HfCoGe2 (No. 129) by PBEsol+DMFT → γ 6.144 mJ/(mol K²)
Hf4TiVN4 (Cm) by PBEsol+DMFT → γ 15.46 mJ/(mol K²)